Calculated properties

DFT-r2SCAN run on LaGe on SiGe(110) finished: interface energy = 0.56 J/m²
r2SCAN+rVV10 run on Ge1 S4 Tl1 Y1 (P21/m, no. 11) finished: formation energy = -1.2 eV/atom
DFT-r2SCAN run on As1 Mn4 P3 (Pmm2, no. 25) finished: log moment slope with log volume = 1.11, hydrostatic bulk modulus = 68.2 GPa
DFT-r2SCAN run on Ba2NbO4 (I4/mmm) finished: largest atomic moment = 0.26 μB, magnetisation = 0.00 T, size of the spin polarisation at Fermi level = 0.00 %, lead of parallel spins over the best other order = -10 meV per magnetic atom
HSE06+SOC run on C2H18N8O8P2 (P-1), electrons finished: highest power factor over relaxation time (300 K) = 4.0 ×10¹⁰ W/(m K² s), highest power factor over relaxation time (600 K) = 10 ×10¹⁰ W/(m K² s), highest power factor over relaxation time (900 K) = 14 ×10¹⁰ W/(m K² s)
DFT-PBEsol run on Ca4PbTe5 (I4/mmm) finished: lowest optical phonon at the zone centre (negative if imaginary) = 26.95 cm⁻¹
r2SCAN with HSE06 band edges run on Be1 C1 N2 (I-4m2, no. 119), interstitial H atom, at the chemical potential limit most favorable to the defect finished: formation energy with Fermi level in mid gap = 1.71 eV
DFT-r2SCAN run on Ru4 Sc1 Ta3 (Pmmm, no. 47) finished: net spin moment (with spin-orbit coupling) = 0.59 μB per formula unit